PET-OMat-S (machine-learned potential) predicts that 6H-zinc sulphide has a conventional cell volume of 242.5 Å³ and a number of formula units Z of 6.
r2SCAN predicts that LiSbO3 (R-3) has a conventional cell volume (hexagonal axes, 30 atoms) of 339.6 Å³ and a volume per atom of 11.32 Å³.
PBEsol gives barium fluorosilicate (Fm-3m) a conventional cell volume of 618.6 Å³ and a number of formula units Z of 4.
rev-vdW-DF2 gives rhenium hexafluoride (P-31m) a conventional cell volume (Z = 1) of 98.72 Å³.
r2SCAN predicts that Ti6IrGa (Pm-3) has a conventional cell volume (Z = 1) of 127.7 Å³.
PBEsol predicts that TlCdBr3 (Pnma) has a conventional cell volume (Z = 4) of 582.0 Å³.
r2SCAN+rVV10 gives Ag2HgCl6 (I41/amd) a conventional cell volume of 1127 Å³, a number of formula units Z of 4 and a volume per atom of 31.30 Å³.
PBEsol gives L12 TiZn3 (Pm-3m) a conventional cell volume (4 atoms) of 57.25 Å³.
r2SCAN+U predicts that Sr2CrZrO6 (I4/m) has a conventional cell volume (20 atoms) of 250.0 Å³.
r2SCAN gives TaNbW2Co6Ni6 (Imm2) a conventional cell volume of 370.2 Å³, a number of atoms in the cell of 32 and a volume per atom of 11.57 Å³.
PET-OMAD-S (machine-learned potential) gives ordered Mg0.8Zn0.2Te (R3m) a conventional cell volume (hexagonal axes) of 966.5 Å³, a number of atoms in the cell of 30 and a volume per atom of 32.22 Å³.
PBE+D3(BJ) gives Lu4MgHgS8 (F-43m) a conventional cell volume of 1320 Å³ and a number of formula units Z of 4.
HSE06 predicts that LaSc11Al12N24 (Pm) has a conventional cell volume of 594.7 Å³, a number of atoms in the cell of 48 and a volume per atom of 12.39 Å³.
r2SCAN gives NbPdAg (I4mm) a conventional cell volume of 99.31 Å³, a number of formula units Z of 2 and a volume per atom of 16.55 Å³.
PET-OMat-S+D3(BJ) (machine-learned potential) gives TeAsBr (P21/m) a conventional cell volume of 173.9 Å³, a number of formula units Z of 2 and a volume per atom of 28.99 Å³.
r2SCAN+SOC gives SrAlGe (P-6m2) a conventional cell volume of 76.40 Å³ and a number of formula units Z of 1.